First-principles data

At the r2SCAN with HSE06 band edges level, N_{S} in Ag2BeGeS4 (space group I-4, tetragonal) shows a N_unpaired (q = 0) of 1 and a N_unpaired (q = -1) of 0.00.
According to PBEsol, Na2TlInF6 (space group R3, rhombohedral) (shear strain of +1.5% between the [0001] and [11-20] directions) has a theoretical band gap of 3.8 eV.
At the r2SCAN+SOC level, Ca2AgCd (space group P4/mmm, tetragonal) (fixed Ca2AgIn cell) shows an electronic DOS in a window of about ±0.2 eV centered on the Fermi energy of 0.719 states/eV per atom and an average band velocity magnitude at EF of 5.595 10⁵ m/s.
According to r²SCAN, YIr6Ge3Si (space group P-6m2, hexagonal) has a dNN(Ir–Si) of 2.43 angstrom, a dNN(Ir–Ge) of 2.44 angstrom and a dNN(Y–Ge) of 3.07 angstrom.
At the HISS level, C15 HfCr2 (remark: without LO-TO splitting) shows a top zone-centre optical mode of 320 1/cm.
According to PET-OMat-S (machine-learned potential), InGa6As5Sb2 (space group Imm2, orthorhombic) (remark: without LO-TO splitting) has a top zone-centre optical mode of 249 1/cm.
At the r²SCAN level, fluorite-type PtGa2 shows a modulus of rigidity of 23.4 GPa, a Young's modulus of elasticity of 66.3 GPa, a Poisson's ratio σ of 0.42, a calculated density of 10.6 g/cc, a bulk modulus under hydrostatic loading of 135 GPa and a universal elastic anisotropy index of 0.56.
At the BEEF-vdW level, V2Fe3Pt3 (space group Pmmm, orthorhombic) (remark: doubtful) shows an electronic DOS in a window of about ±0.4 eV centered on the Fermi energy of 0.757 states/eV per atom, a spin polarisation near the Fermi level of -78.30 % and a maximum site-projected spin moment of 2.613 μB.
According to r²SCAN, LiScNiGe (space group F-43m, cubic) has an E_above_hull of 5 meV per atom, a cohesive energy per atom of 4.18 eV/atom and a calculated density of 5.60 g/cc.
According to r²SCAN, a (110)-oriented Ta2W surface (space group I4/mmm, tetragonal) (terminated by Ta2W over Ta2W) has a vacuum work function of 4.8 eV.
According to r²SCAN, tetragonal Mn2B (space group I4/mcm) has a bulk elastic modulus of 219 GPa.
According to r2SCAN+rVV10, Rb2GeOSeS (space group C2/m) has a dNN(Ge–O) of 1.85 angstrom, a dNN(Ge–S) of 2.15 angstrom, a dNN(Ge–Se) of 2.28 angstrom and a dNN(Rb–S) of 3.24 angstrom.